Computed values

Li3Ba2HgSb4 in P-4m2 by r²SCAN+rVV10 → wavelength (dip in reflectance) 740 nm, reflectance (dip in reflectance) 30 %
CaMg8Ga4 in I4/mmm by DFT-r2SCAN → wavelength (dip in reflectance) 530 nm, reflectance (dip in reflectance) 74 %